Calculations on Eu(PF6)F [Cm] with r2SCAN+U, with Eu²⁺ and U = 5 eV yield a r2SCAN+U energy of the lowest unoccupied 4f state of 14.0 eV and an energy position of the topmost occupied 4f state from r²SCAN+U of 3.3 eV.